DFT results

chalcopyrite AgInSe2 by DFT (LDA) -> cell volume (16 atoms) 426.9 Å³
Rb5Ce2GdS8 (C2/m, #12) by r²SCAN+rVV10 -> cell volume V 2821 Å³, number of formula units Z 6
RbLiBi2O6 (R32, #155) by DFT-PBEsol -> unit-cell volume (hexagonal axes, 30 atoms) 420.2 Å³, volume per atom 14.01 Å³
V2CN (R-3m, #166) by DFT-r2SCAN -> cell volume (hexagonal axes, Z = 3) 106.2 Å³
Hf5ZrO6 (P-6) by MACE-MPA-0 (machine-learned potential) -> cell volume 153.4 Å³, number of atoms in the cell 12
VPd2 (Immm) by DFT-PBEsol -> volume of the unit cell (Z = 2) 83.20 Å³, volume per atom 13.87 Å³
Li2Mg5BeIn2Te10 (P1, #1) by r²SCAN+rVV10 -> volume of the conventional unit cell 636.2 Å³, number of formula units Z 1
marcasite-type IrN2 by optB88-vdW -> unit cell volume (6 atoms) 55.89 Å³
CaZn2Sb2 (P-3m1, #164) by HSEsol -> volume of the unit cell 124.5 Å³, number of formula units Z 1
Sn8STe7 (Pmmm, #47) by DFT-PBEsol -> unit cell volume 482.6 Å³, number of formula units Z 1
TiPd2Pt (P4/mmm, #123) by DFT-r2SCAN -> conventional cell volume 59.36 Å³, number of atoms in the cell 4, volume per atom 14.84 Å³
Yb2Ni12P7 (P-6, #174) by DFT (LDA) -> unit-cell volume (Z = 1) 242.6 Å³
YZrCo2Zn (Imm2, #44) by DFT-r2SCAN -> unit cell volume 170.1 Å³, number of atoms in the cell 10
SrAg2ZrS4 (Cmm2) by DFT-PBE -> volume of the unit cell (16 atoms) 362.1 Å³
W3Mo3Co7 (R3m, #160) by PET-OMat-S (machine-learned potential) -> conventional cell volume (hexagonal axes, 39 atoms) 496.7 Å³, volume per atom 12.74 Å³
Al2WO6 (P-31m, #162) by DFT-r2SCAN -> unit cell volume (9 atoms) 83.70 Å³, volume per atom 9.300 Å³
FrLi3S2 (P-3m1) by DFT-r2SCAN -> volume of the unit cell 201.8 Å³, number of atoms in the cell 6
MgMo2Ni3 (P4/mmm, #123) by DFT-PBEsol -> unit cell volume 77.64 Å³, number of formula units Z 1, volume per atom 12.94 Å³
NbTeSe (P3m1, #156) by vdW-DF3-opt2 -> cell volume V (3 atoms) 71.34 Å³
Hf2SnTe6 (C2/m, #12) by HSE06+D3(BJ) -> unit cell volume (18 atoms) 534.0 Å³
altaite (PbTe) by PET-MAD-S 1.6 (machine-learned potential) -> volume of the conventional unit cell (8 atoms) 281.0 Å³
Ga4As3Bi (P-43m, #215) by SG4 -> cell volume 197.1 Å³, number of atoms in the cell 8
AgPdSn (I4/mmm, #139) by DFT-PBEsol -> unit cell volume 218.3 Å³, number of formula units Z 4
CsAgF6 (Pa-3, #205) by DFT-r2SCAN -> unit-cell volume 578.2 Å³, number of formula units Z 4, volume per atom 18.07 Å³
Pt2AuCu5 (I4/mmm, #139) by DFT-HSE06 -> conventional cell volume (Z = 2) 217.0 Å³
Ti7Bi (I4/mmm, #139) by DFT-r2SCAN -> conventional cell volume 292.3 Å³, number of formula units Z 2
LuScO3 (R3c, #161) by DFT-r2SCAN -> cell volume (hexagonal axes) 375.9 Å³, number of atoms in the cell 30
Ni2TlS2 (I4/mmm, #139) by rev-vdW-DF2 -> unit cell volume (10 atoms) 179.7 Å³, volume per atom 17.97 Å³
HfTaCSb (P-6m2, #187) by DFT-PBEsol -> unit cell volume (8 atoms) 129.1 Å³
PdTe4 (P21/m, #11) by r²SCAN+rVV10 -> cell volume V 268.9 Å³, number of formula units Z 2, volume per atom 26.89 Å³
K2Mo3S13 (Cm, #8) by DFT-r2SCAN -> cell volume 942.8 Å³, number of formula units Z 2
Mn2Co2RhSb (P-3m1, #164) by DFT-r2SCAN -> unit cell volume (Z = 1) 81.30 Å³, volume per atom 13.55 Å³